ScHfAs2 (I41/amd)
functional: r2SCAN
N(EF) including spin-orbit coupling: 0.38 per eV per atom

Ba₄I₃Si (P2/c)
functional: r²SCAN+rVV10
N(EF) including spin-orbit coupling: 0.35 per eV per atom

BiSn₂ (Fmmm)
functional: r²SCAN+rVV10
N(EF) including spin-orbit coupling: 0.47 per eV per atom

AlIrPdSc (F-43m)
functional: r2SCAN
N(EF) including spin-orbit coupling: 0.47 per eV per atom

Au₂Ca₅In (I4/mcm)
functional: r2SCAN
N(EF) including spin-orbit coupling: 0.54 per eV per atom

Ir2ZnAl (P4/mmm)
functional: r2SCAN
N(EF) including spin-orbit coupling: 0.25 per eV per atom
cohesive energy Ec including the spin-orbit interaction: 5.09 eV per atom

CrIr₆Mo (P-6m2)
functional: r2SCAN
N(EF) including spin-orbit coupling: 0.65 per eV per atom

C₄Sc₂TaW (P2/m)
functional: r2SCAN
N(EF) including spin-orbit coupling: 0.24 per eV per atom
cohesive energy Ec including the spin-orbit interaction: 7.35 eV per atom

MgPt₆Sn (P4/mmm)
functional: r2SCAN
N(EF) including spin-orbit coupling: 0.75 per eV per atom

Ta2PtGa3 (P63/mmc)
functional: r2SCAN
N(EF) including spin-orbit coupling: 0.30 per eV per atom

BiHgSb (P2₁/m)
functional: r²SCAN+rVV10
N(EF) including spin-orbit coupling: 0.23 per eV per atom

CaGa₂Sn (P4/mmm)
functional: r2SCAN
N(EF) including spin-orbit coupling: 0.52 per eV per atom

ScHfSnC (P-3m1)
functional: r2SCAN
N(EF) including spin-orbit coupling: 0.41 per eV per atom

Ba₂MnSbSe₅ (Cmc2₁)
functional: r²SCAN+rVV10
N(EF) including spin-orbit coupling: 0.40 per eV per atom

ordered Ta₀.₅Nb₀.₅Pd (Pmmm)
functional: r2SCAN
N(EF) including spin-orbit coupling: 0.77 per eV per atom

Ag₂Na₂PuTe₄ (C2/m)
functional: r²SCAN+rVV10
N(EF) including spin-orbit coupling: 0.39 per eV per atom

BaRh₂Sb (R-3m)
functional: r²SCAN+rVV10
N(EF) including spin-orbit coupling: 0.42 per eV per atom

La₄S₃Sn (I4/mmm)
functional: r²SCAN+rVV10
N(EF) including spin-orbit coupling: 0.39 per eV per atom

HfInTi₂ (P4/mmm)
functional: r2SCAN
N(EF) including spin-orbit coupling: 0.81 per eV per atom

BaTe₄U (C2/m)
functional: r²SCAN+rVV10
N(EF) including spin-orbit coupling: 0.23 per eV per atom

Li4Au3F12 (Im-3)
functional: r2SCAN
N(EF) including spin-orbit coupling: 0.78 per eV per atom

Cu₅Pt₅Y₂ (Pmmm)
functional: r2SCAN
N(EF) including spin-orbit coupling: 0.34 per eV per atom
cohesive energy Ec including the spin-orbit interaction: 5.07 eV per atom

Au₂In₂Sc₃ (Cmmm)
functional: r2SCAN
N(EF) including spin-orbit coupling: 0.53 per eV per atom

Au₄Sc₃Zn₂ (C2/m)
functional: r2SCAN
N(EF) including spin-orbit coupling: 0.54 per eV per atom

GeInPt₂Sr (P2₁/m)
functional: r2SCAN
N(EF) including spin-orbit coupling: 0.46 per eV per atom

B₃HfNi (Cmcm)
functional: r2SCAN
N(EF) including spin-orbit coupling: 0.28 per eV per atom
cohesive energy Ec including the spin-orbit interaction: 6.48 eV per atom

Nb3Ir5 (Cmmm)
functional: r2SCAN
N(EF) including spin-orbit coupling: 0.63 per eV per atom
cohesive energy Ec including the spin-orbit interaction: 6.95 eV per atom

FeIrRhTa (I-4m2)
functional: r2SCAN
N(EF) including spin-orbit coupling: 0.42 per eV per atom
cohesive energy Ec including the spin-orbit interaction: 6.43 eV per atom

Cu₂TeY₅ (I4/mcm)
functional: r2SCAN
N(EF) including spin-orbit coupling: 0.57 per eV per atom

AuLa₂Pd₃ (Fmmm)
functional: r2SCAN
N(EF) including spin-orbit coupling: 0.48 per eV per atom

Gd4UN5 (I4/m)
functional: r2SCAN
N(EF) including spin-orbit coupling: 0.30 per eV per atom

HgMg₂Pd₃ (Cmmm)
functional: r2SCAN
N(EF) including spin-orbit coupling: 0.24 per eV per atom